Calculated properties

At the r2SCAN level, magnesium zinc oxide (MgZn3O4) (space group Cm) shows a conventional cell volume of 189.0 Å³, a number of formula units Z of 2 and a volume per atom of 11.81 Å³.

At the SevenNet-0 (machine-learned potential) level, perovskite-type Rh3CeB shows a cell volume V (Z = 1) of 76.47 Å³.

According to CHGNet 0.3.0 (machine-learned potential), B2 CdCa (space group Pm-3m) has a volume of the conventional unit cell (Z = 1) of 57.67 Å³.

According to r2SCAN, La2SbSe (space group Fd-3m) has a volume of the conventional unit cell of 2035 Å³ and a number of formula units Z of 16.